Simulation summary

## γ-SrRh$_{2}$As$_{2}$
PBEsol+DMFT results
Sommerfeld coefficient γ: 8.675 mJ/(mol K²)

## Hf2NiGa3 (space group R-3m)
PBEsol+DMFT results
Sommerfeld coefficient γ: 9.744 mJ/(mol K²)